Computed values

Task: estimate the DFT-r2SCAN result for Ca2RuTcO6 in P21/c, no. 14 (remark: not an altermagnet).
Answer: maximum spin polarization of the current over all directions 0.00 %, maximum altermagnetic spin splitting 0.00 eV and average altermagnetic spin splitting 0.000 eV

Task: estimate the DFT-r2SCAN result for Fe3AlC in R-3m, no. 166 (remark: not an altermagnet).
Answer: maximum spin polarization of the current over all directions 0.00 %, maximum altermagnetic spin splitting 0.00 eV and average altermagnetic spin splitting 0.000 eV

Task: estimate the DFT-r2SCAN result for NiCu3 in Cmmm, no. 65 (remark: not an altermagnet).
Answer: maximum spin polarization of the current over all directions 0.00 %, maximum altermagnetic spin splitting 0.00 eV and average altermagnetic spin splitting 0.000 eV